Calculated properties

crystal & symmetry & case & measured & theory & result \\
\hline
CrBON & Pmc2$_1$ & - & - & DFT-r2SCAN & centroid of the Cr-projected phonon DOS 264 1/cm; centroid of the B-projected phonon DOS 721 1/cm; centroid of the O-projected phonon DOS 498 1/cm; centroid of the N-projected phonon DOS 700 1/cm \\
cubic antiperovskite Mg$_3$NSb & - & at 4 GPa & - & PBEsol0 & V/N 15.4 Å^3/atom \\
rhombohedral KNdTe$_2$(0001) on top of orthorhombic BaCl$_2$(001), coincidence cell 3 & - & - & - & r2SCAN+rVV10 & work of interfacial separation 0.634 J m-2; minimum interfacial distance 2.89 Å; interface dipole Δ -1.69 eV \\
Pb(AsF$_6$)F & P$\bar{1}$ & (101)-oriented surface, F termination above half a layer of F, half a layer of F, AsF, F and F & - & r2SCAN+rVV10 & surface energy 0.36 J m-2 \\
Cs$_2$K$_2$OsO$_4$ & C2/m & - & - & DFT-r2SCAN & electron m* (∥ b) 2.1 m_0; effective electron mass at 18° to the ab-plane normal 3.3 m_0; conduction-band effective mass at 18° from the a axis 25 m_0 \\
TaNbVMo & Imm2 & - & - & DFT-r2SCAN & ratio of absorption cross-section to particle volume for a small sphere suspended in water at wavelengths of 400 to 700 nm 11 μm²/μm³; ratio of absorption cross-section to particle volume for a small sphere suspended in water at wavelengths of 700 to 1350 nm 3.9 μm²/μm³ \\
Mg$_3$MoO$_6$ & R3 & electrons in the conduction band & - & r2SCAN + SOC & max. power factor/τ (T = 300 K) 19 ×10¹⁰ W/(m K² s); max. power factor/τ (T = 600 K) 26 ×10¹⁰ W/(m K² s); max. power factor/τ (T = 900 K) 25 ×10¹⁰ W/(m K² s) \\
MgAu$_6$ & P4/mmm & - & - & DFT-r2SCAN & real part of the relative permittivity at 633 nm -15; ε″(633 nm) 10 \\
HgGeS & P3m1 & - & - & r2SCAN+rVV10 & stiffness matrix element C$_{11}$ 64.9 GPa; stiffness matrix element C$_{12}$ 18.5 GPa; stiffness matrix element C$_{13}$ 13.7 GPa; stiffness matrix element C$_{33}$ 27.6 GPa; stiffness matrix element C$_{44}$ 2.2 GPa; stiffness matrix element C$_{14}$ -3.1 GPa \\
AlB2-type zirconium diboride & - & [0001]–[1$\bar{1}$00] shear strain: +1.5% & - & PET-MAD-S 1.6 (machine-learned potential) & softest optical mode frequency at q = 0 (negative if unstable) 415.6 1/cm \\
V2Ni9Ge & P4/mmm & - & - & DFT-r2SCAN & absolute value of the nuclear quadrupole coupling constant of germanium 4.18 MHz; position of the highest-frequency peak in the germanium NQR spectrum 0.697 MHz \\
MgSe & R3m & - & - & DFT-PBEsol & static relative permittivity 7.3 \\
YAgS$_2$ & P3m1 & - & - & DFT-PBEsol & C$_{13}$ 52.09 GPa; C$_{33}$ 106.9 GPa; C$_{44}$ 9.49 GPa; Poisson's ratio (Voigt–Reuss–Hill average) 0.378; polycrystalline longitudinal sound velocity 4.499 km/s; polycrystalline transverse sound velocity 1.991 km/s \\
barium indium niobate & P4/mmm & - & - & DFT-r2SCAN & effective hole mass parallel to the ab plane 0.44 m_0 \\
La$_2$CoGa$_8$ & P4/mmm & cell parameters taken from Lu$_2$CoGa$_8$ & - & DFT (LDA) & mean density of states in a window of roughly ±0.4 eV centred on E$_F$ 0.362 states/eV per atom \\
MoSi2-type Au$_2$Al & - & - & Au2Al (γ): formation enthalpy -104.7 kJ/mol & TM & heat of formation -0.28 eV atom⁻¹ \\
Y2RhIrSi2 & Pmc21 & - & - & DFT-r2SCAN & N(E$_F$) including spin-orbit coupling 0.36 per eV per atom; cohesive energy with SOC 5.98 eV atom⁻¹ \\
LaMn$_2$O$_5$ & Pbam & - & - & r2SCAN+U & stiffness matrix element C$_{11}$ 191 GPa; stiffness matrix element C$_{12}$ 107 GPa; stiffness matrix element C$_{13}$ 110 GPa; stiffness matrix element C$_{22}$ 341 GPa; stiffness matrix element C$_{23}$ 110 GPa; stiffness matrix element C$_{33}$ 300 GPa \\
Ta$_3$RhAl$_2$C & Fd$\bar{3}$m & - & - & DFT-r2SCAN & real part of the relative permittivity at 633 nm 1.4; ε″(633 nm) 23 \\
KMn$_2$F$_7$ & Cmmm & - & - & PET-OMat-S (machine-learned potential) & V/N 14.6 Å^3/atom \\
Y$_2$Al$_3$Si$_4$ & Cmce & - & - & DFT-r2SCAN & ω$_p$ 3.49 eV; RMS Fermi velocity 5.70 ×10⁵ m/s; λ × ρ$_0$ 25.9 ×10⁻¹⁶ Ω m²; minimum unscreened plasma frequency 1.97 eV; plasma frequency along the direction where it is highest 4.71 eV; product of resistivity and electron mean free path along the most favourable axis 17.3 ×10⁻¹⁶ Ω m² \\
BaZnOSe & Cmcm & - & - & DFT-r2SCAN & mass per unit volume 5.91 g/cm^3; energy above the convex hull of competing phases 25 meV per atom; crystal binding energy relative to isolated atoms 4.21 eV atom⁻¹ \\
PdAgAu & Imm2 & (015)-oriented surface & - & DFT-r2SCAN & surface energy 1.21 J m-2 \\
RhIr$_2$Pt & R3m & - & - & DFT-r2SCAN & real part of the relative permittivity at 633 nm -29; ε″(633 nm) 32 \\